{"formula": "Ca2LaRuO6", "sg": "Pc", "xc": "r²SCAN", "quadrupole coupling size (Ru) [MHz]": 19.0, "highest NQR line (Ru) [MHz]": 5.41}
{"formula": "MnNi2Te6", "sg": "C2/m", "xc": "r²SCAN+rVV10", "quadrupole coupling size (Mn) [MHz]": 6.93, "highest NQR line (Mn) [MHz]": 2.05}
{"formula": "Ba2SbO2SI", "sg": "P2_1/m", "xc": "r²SCAN+rVV10", "quadrupole coupling size (O) [MHz]": 5.09, "highest NQR line (O) [MHz]": 1.52, "field gradient Vzz (S) [×10²¹ V/m²]": 10.5, "field gradient's asymmetry (S)": 0.35, "quadrupole coupling size (S) [MHz]": 17.6, "highest NQR line (S) [MHz]": 8.98}
{"formula": "MoSc2O6", "sg": "P4_2/mnm", "xc": "r²SCAN", "quadrupole coupling size (Mo) [MHz]": 1.91, "highest NQR line (Mo) [MHz]": 0.555}